Simulation summary

InSbAlAs3 (Imm2); GGA-PBEsol; volume of the unit cell 336.1 Å³; number of formula units Z 2
Li<sub>2</sub>AgPS<sub>4</sub> (No. 121); optB88-vdW; volume of the unit cell (Z = 2) 318.6 Å³
SrO<sub>4</sub>I<sub>2</sub> (No. 68); r²SCAN+D3(BJ); unit-cell volume 531.1 Å³; number of formula units Z 4; volume per atom 18.97 Å³
paramontroseite VO<sub>2</sub>; MACE-MPA-0 (machine-learned potential) (remark: doubtful: it relaxed to a cell whose proportions differ from the given one's by over 8%); volume of the conventional unit cell 137.0 Å³; number of formula units Z 4
Rh<sub>3</sub>Pd<sub>3</sub>Zn<sub>3</sub>InGa<sub>2</sub> (No. 35); HSE06 hybrid DFT; unit-cell volume 344.8 Å³; number of atoms in the cell 24
CsGaH<sub>2</sub> (No. 63); r2SCAN meta-GGA; unit cell volume (Z = 4) 360.2 Å³
LaPdGa<sub>6</sub> (No. 123); r2SCAN meta-GGA; volume of the unit cell 151.6 Å³; number of formula units Z 1
Sc<sub>2</sub>BiSb (No. 166); r²SCAN+rVV10; unit-cell volume (hexagonal axes) 311.3 Å³; number of formula units Z 3
Ca<sub>2</sub>WSeO<sub>8</sub> (No. 82); r2SCAN meta-GGA; cell volume V (24 atoms) 306.9 Å³
AlInGa4N6 (Cm); MACE-MPA-0+D3(BJ) (machine-learned potential); unit cell volume (24 atoms) 284.5 Å³; volume per atom 11.86 Å³
Zr<sub>4</sub>SnC<sub>2</sub>As (No. 38); r2SCAN meta-GGA; unit cell volume (16 atoms) 277.1 Å³; volume per atom 17.32 Å³
SrZn<sub>2</sub>P<sub>2</sub> (No. 164); HSE06 hybrid DFT; cell volume V 103.6 Å³; number of atoms in the cell 5; volume per atom 20.72 Å³
Ta<sub>8</sub>Ni<sub>3</sub>Pt (No. 87); GGA-PBEsol; unit cell volume 756.1 Å³; number of atoms in the cell 48
Mg<sub>7</sub>VO<sub>8</sub> (No. 123); r²SCAN+U; unit cell volume (Z = 1) 150.7 Å³
Sr<sub>2</sub>LaCu<sub>2</sub>ZnSi<sub>3</sub> (No. 63); DFT-LDA; volume of the unit cell 761.8 Å³; number of atoms in the cell 36
ordered In<sub>0.5</sub>Al<sub>0.5</sub>N (No. 156); GGA-PBE; conventional cell volume (4 atoms) 53.01 Å³
NbMoTe<sub>3</sub> (No. 11); PET-MAD-S 1.6 (machine-learned potential); unit cell volume 245.7 Å³; number of atoms in the cell 10
CoNiGeSi (Pmm2); PET-OMat-S (machine-learned potential) (remark: doubtful: it relaxed to a cell whose proportions differ from the given one's by over 8%); unit cell volume 49.12 Å³; number of atoms in the cell 4
In2NiCu (P4/mmm); DFT-LDA; unit-cell volume 60.84 Å³; number of atoms in the cell 4
Ca<sub>2</sub>ScO<sub>3</sub> (No. 71); rSCAN; conventional cell volume (Z = 2) 152.1 Å³; volume per atom 12.67 Å³
Al<sub>3</sub>B<sub>2</sub>P<sub>4</sub>O<sub>16</sub>(PO<sub>4</sub>) (No. 82); r2SCAN meta-GGA; conventional cell volume 767.4 Å³; number of formula units Z 2
K<sub>3</sub>Nb<sub>3</sub>Si<sub>2</sub>O<sub>13</sub> (No. 189); r²SCAN+rVV10; unit-cell volume 553.6 Å³; number of formula units Z 2; volume per atom 13.18 Å³
Hf3Fe2Ni (P4/mmm); r²SCAN+rVV10; volume of the unit cell 91.50 Å³; number of atoms in the cell 6
Pb<sub>3</sub>SnO (No. 221); GGA-PBEsol; unit-cell volume (Z = 1) 124.8 Å³